Formula & Functional & Result \\
\hline
NdCuS$_{2}$ (001) (P2$_{1}$/c) with a Sb (0001) (R$\bar{3}$m) overlayer & r2SCAN+rVV10 & shortest distance across 2.66 Å; interface dipole -0.111 eV \\
Fd-3m C(110) on F-43m ScAuSn(110) & r2SCAN+rVV10 & shortest distance across 2.20 Å \\
I4/mmm La2BiO2(101) on Fd-3m Si(100) & r2SCAN+rVV10 & shortest distance across 1.71 Å; interface dipole -3.00 eV \\
I4/m Zr5Te4(110) on C2/c CaGa4O7(110) & r2SCAN+rVV10 & shortest distance across 2.02 Å; interface dipole -0.34 eV \\
P4/nmm AgLaOS(001) on P4/nmm NaMgAs(001) & r2SCAN+rVV10 & shortest distance across 2.49 Å \\
Pm-3m NiAl(110) on Fm-3m MgO(100) & r2SCAN+rVV10 & shortest distance across 1.95 Å; interface dipole 1.93 eV \\
ZnAl$_{2}$S$_{4}$ (110) (Fd$\bar{3}$m) with a MnSb (10$\bar{1}$0) (P6$_{3}$/mmc) overlayer & r2SCAN+rVV10 & shortest distance across 2.34 Å; interface dipole 0.24 eV \\
P42/mnm IrO2(100) on Fm-3m NaH(100) & r2SCAN+rVV10 & shortest distance across 1.56 Å; interface dipole 1.69 eV \\
Ge (110) (Fd$\bar{3}$m) with a ScGe (010) (Cmcm) overlayer & r2SCAN+rVV10 & shortest distance across 2.63 Å; interface dipole -1.92 eV \\
MoO$_{3}$ (100) (Pnma) with a Bi$_{3}$Se$_{4}$ (0001) (R$\bar{3}$m) overlayer & r2SCAN+rVV10 & shortest distance across 3.03 Å; interface dipole -1.65 eV \\
ZnS (111)A (F$\bar{4}$3m) with a V$_{2}$AlC (0001) (P6$_{3}$/mmc) overlayer & r2SCAN+rVV10 & shortest distance across 2.26 Å \\
InGaP$_{2}$ (100) (P$\bar{4}$m2) [zincblende (110)] with a TaSi$_{2}$ (10$\bar{1}$0) (P6$_{4}$22) overlayer & r2SCAN+rVV10 & shortest distance across 2.39 Å; interface dipole -0.82 eV \\
Fm-3m KCl(100) on R-3 Ba2BiSbO6(01-12) & r2SCAN+rVV10 & shortest distance across 2.76 Å \\
AlP (110) (F$\bar{4}$3m) with a TaGe$_{2}$ (10$\bar{1}$0) (P6$_{2}$22) overlayer & r2SCAN+rVV10 & shortest distance across 2.39 Å; interface dipole -0.70 eV \\
Ccce AuSn4(001) on Fm-3m CaF2(111) & r2SCAN+rVV10 & shortest distance across 2.86 Å; interface dipole 0.62 eV \\
AlInN$_{2}$ (010) (Pmc2$_{1}$) [wurtzite (10-10)] with a Fe$_{2}$B (211) (I4/mcm) overlayer & r2SCAN+rVV10 & shortest distance across 1.50 Å; interface dipole 0.64 eV \\